Calculations on lead(IV) sulfide [#186] with r²SCAN+rVV10 (remark: doubtful: the gap is so narrow that the bands may be inverted) yield an electron effective mass of 0.29 m_0. Calculations on Be$_2$B$_2$O$_5$ [#36] (temperature: 300) with r2SCAN meta-GGA yield a lattice contribution to the thermal conductivity at room temperature, maximized over direction (Boltzmann equation, r2SCAN functional) of 87.87 W/(m·K), a direction-averaged phonon thermal conductivity of the isotopically pure crystal at room temperature from the Boltzmann transport equation with r2SCAN of 65.25 W/(m·K), a 4-phonon to total scattering rate ratio for heat-carrying modes (phonon BTE, r2SCAN, 300 K) of 2.0 %, a κ-weighted median phonon MFP (r2SCAN, BTE, 300 K) of 133.2 nm, a lattice thermal conductivity along the a axis at room temperature from the Boltzmann transport equation with r2SCAN of 44.22 W/(m·K) and a r2SCAN lattice thermal conductivity κ$_L$ in the b direction at room temperature from the phonon Boltzmann equation of 61.24 W/(m·K).